First-principles data

Task: estimate the r²SCAN+U result for iron(II) fluoride (C2/m, monoclinic).
Answer: density 4.09 g/cm³ and energy above competing phases 39 meV/atom
When FeF2 (rutile, P42/mnm) is measured, the density is 4.28 g/cm³.

Q: What does DFT (PBEsol) give for intermetallic NbRuRhCu (P4mm, tetragonal) (at the lattice parameters of NbRuRhAl)?
A: The density of states within about 0.2 eV of the Fermi level is 0.670 states/eV per atom, the mean Fermi velocity is 3.466 10⁵ m/s, the Drude plasma energy (mean over directions) is 4.282 eV, the Drude plasma energy (in the basal plane) is 4.798 eV, the Drude plasma energy (along c) is 2.995 eV and the resistivity times mean free path, ρλ (mean over directions) is 13.14 10⁻¹⁶ Ω m².

Task: estimate the DFT (r2SCAN) result for the (100) surface of actinium aluminum germanide (AcAlGe) (Imma, orthorhombic).
Answer: surface energy 0.98 J/m2

Task: estimate the HSEsol result for K2LiYP2 (Ibam).
Answer: energy of formation -0.86 eV/atom